{"formula": "tetragonal MgNiGe", "sg": "I4/mmm, tetragonal", "xc": "r²SCAN", "energy above the hull (EAH) [meV atom⁻¹]": 29, "cohesive energy (E_coh) [eV/atom]": 3.75, "density of states at the Fermi energy [per eV per atom]": 0.55, "bare Sommerfeld coefficient [mJ/(mol K²)]": 3.90, "volumetric mass density [g/cm^3]": 5.54}
{"formula": "tetragonal ScTi2Co3", "sg": "P4/mmm, tetragonal", "xc": "r²SCAN", "energy above the hull (EAH) [meV atom⁻¹]": 0.0, "cohesive energy (E_coh) [eV/atom]": 4.99, "density of states at the Fermi energy [per eV per atom]": 0.38, "bare Sommerfeld coefficient [mJ/(mol K²)]": 5.34, "volumetric mass density [g/cm^3]": 6.25}
{"formula": "cubic Zr3Ga", "sg": "Pm-3m, cubic", "xc": "r²SCAN", "energy above the hull (EAH) [meV atom⁻¹]": 47, "cohesive energy (E_coh) [eV/atom]": 5.33, "density of states at the Fermi energy [per eV per atom]": 0.64, "bare Sommerfeld coefficient [mJ/(mol K²)]": 6.04, "volumetric mass density [g/cm^3]": 6.96}
{"formula": "La9ScIn2", "sg": "P4/mmm", "xc": "r²SCAN", "energy above the hull (EAH) [meV atom⁻¹]": 30, "cohesive energy (E_coh) [eV/atom]": 3.91, "density of states at the Fermi energy [per eV per atom]": 1.03, "bare Sommerfeld coefficient [mJ/(mol K²)]": 29.2, "volumetric mass density [g/cm^3]": 6.36}
{"formula": "tetragonal Sr2LaInN", "sg": "P4/mmm, tetragonal", "xc": "r2SCAN+rVV10", "energy above the hull (EAH) [meV atom⁻¹]": 59, "cohesive energy (E_coh) [eV/atom]": 3.95, "density of states at the Fermi energy [per eV per atom]": 0.34, "bare Sommerfeld coefficient [mJ/(mol K²)]": 4.05, "volumetric mass density [g/cm^3]": 5.20}
{"formula": "tetragonal Zr4TiCo", "sg": "P4/mcc, tetragonal", "xc": "r²SCAN", "energy above the hull (EAH) [meV atom⁻¹]": 136, "cohesive energy (E_coh) [eV/atom]": 5.36, "density of states at the Fermi energy [per eV per atom]": 0.94, "bare Sommerfeld coefficient [mJ/(mol K²)]": 13.32, "volumetric mass density [g/cm^3]": 6.48}
{"formula": "tetragonal HfGeS", "sg": "P4/nmm, tetragonal", "xc": "r²SCAN", "energy above the hull (EAH) [meV atom⁻¹]": 0.0, "cohesive energy (E_coh) [eV/atom]": 5.58, "density of states at the Fermi energy [per eV per atom]": 0.13, "bare Sommerfeld coefficient [mJ/(mol K²)]": 0.90, "volumetric mass density [g/cm^3]": 9.02, "E_form (SOC) [eV/atom]": -1.180, "observed": "density = 9.09 g/cm³ (tetragonal, X-ray density)"}
{"formula": "monoclinic Co3Se2S2", "sg": "C2/m, monoclinic", "xc": "r²SCAN", "energy above the hull (EAH) [meV atom⁻¹]": 52, "cohesive energy (E_coh) [eV/atom]": 3.98, "density of states at the Fermi energy [per eV per atom]": 0.02, "bare Sommerfeld coefficient [mJ/(mol K²)]": 0.35, "volumetric mass density [g/cm^3]": 5.95}
{"formula": "rhombohedral CuMn4PaS8", "sg": "R3m, rhombohedral", "xc": "r²SCAN", "energy above the hull (EAH) [meV atom⁻¹]": 37, "cohesive energy (E_coh) [eV/atom]": 4.45, "density of states at the Fermi energy [per eV per atom]": 0.36, "bare Sommerfeld coefficient [mJ/(mol K²)]": 12.0, "volumetric mass density [g/cm^3]": 4.60, "E_form (SOC) [eV/atom]": -1.113}
{"formula": "Ir5CuZn6", "sg": "Cmmm", "xc": "r²SCAN", "energy above the hull (EAH) [meV atom⁻¹]": 40, "cohesive energy (E_coh) [eV/atom]": 4.23, "density of states at the Fermi energy [per eV per atom]": 0.49, "bare Sommerfeld coefficient [mJ/(mol K²)]": 13.9, "volumetric mass density [g/cm^3]": 14.65, "E_form (SOC) [eV/atom]": -0.181}
{"formula": "orthorhombic K2Pu2Br7", "sg": "Cmmm, orthorhombic", "xc": "r2SCAN+rVV10", "energy above the hull (EAH) [meV atom⁻¹]": 36, "cohesive energy (E_coh) [eV/atom]": 3.71, "density of states at the Fermi energy [per eV per atom]": 0.78, "bare Sommerfeld coefficient [mJ/(mol K²)]": 20.1, "volumetric mass density [g/cm^3]": 4.82, "E_form (SOC) [eV/atom]": -1.878}
{"formula": "orthorhombic SrMgZn2", "sg": "Pnma, orthorhombic", "xc": "r²SCAN", "energy above the hull (EAH) [meV atom⁻¹]": 13, "cohesive energy (E_coh) [eV/atom]": 1.80, "density of states at the Fermi energy [per eV per atom]": 0.59, "bare Sommerfeld coefficient [mJ/(mol K²)]": 5.60, "volumetric mass density [g/cm^3]": 4.07}
{"formula": "orthorhombic BaAu2Al3", "sg": "Cmcm, orthorhombic", "xc": "r²SCAN", "energy above the hull (EAH) [meV atom⁻¹]": 86, "cohesive energy (E_coh) [eV/atom]": 3.80, "density of states at the Fermi energy [per eV per atom]": 0.21, "bare Sommerfeld coefficient [mJ/(mol K²)]": 3.00, "volumetric mass density [g/cm^3]": 7.89, "E_form (SOC) [eV/atom]": -0.547}
{"formula": "orthorhombic La3Al4Si4", "sg": "Immm, orthorhombic", "xc": "r²SCAN", "energy above the hull (EAH) [meV atom⁻¹]": 68, "cohesive energy (E_coh) [eV/atom]": 4.62, "density of states at the Fermi energy [per eV per atom]": 0.52, "bare Sommerfeld coefficient [mJ/(mol K²)]": 13.5, "volumetric mass density [g/cm^3]": 4.50}
{"formula": "rhombohedral Ir2AgSn4", "sg": "R-3m, rhombohedral", "xc": "r²SCAN", "energy above the hull (EAH) [meV atom⁻¹]": 67, "cohesive energy (E_coh) [eV/atom]": 4.50, "density of states at the Fermi energy [per eV per atom]": 0.40, "bare Sommerfeld coefficient [mJ/(mol K²)]": 6.58, "volumetric mass density [g/cm^3]": 10.66, "E_form (SOC) [eV/atom]": -0.177}
{"formula": "rhombohedral CaSn2As2", "sg": "R-3m, rhombohedral", "xc": "r2SCAN+rVV10", "energy above the hull (EAH) [meV atom⁻¹]": 0.0, "cohesive energy (E_coh) [eV/atom]": 3.68, "density of states at the Fermi energy [per eV per atom]": 0.06, "bare Sommerfeld coefficient [mJ/(mol K²)]": 0.70, "volumetric mass density [g/cm^3]": 5.47, "E_form (SOC) [eV/atom]": -0.627}